First-principles data

Within r2SCAN, Bi2ZnO4 in C2/m is found to have an electrons per atom (filled shells, Bi 6s) of 1.7, a band centre from the valence band top (filled shells, Bi 6s) of -8.62 eV, an electrons per atom (filled shells, Bi 6p) of 1.5, a band centre from the valence band top (filled shells, Bi 6p) of -3.60 eV, an electrons per atom (filled shells, Zn 3d) of 9.9 and a band centre from the valence band top (filled shells, Zn 3d) of -4.92 eV.